Computed values

We ran GGA-PBEsol on β-tungsten monoboride and found that its ω_ln is 23.2 meV, its intrinsic London penetration depth is 34 nm, its clean-limit coherence length is 109 nm, its relative spread of the superconducting gap Δ_k across the Fermi surface is 48 % and its λ × mean-squared phonon energy is 843 meV².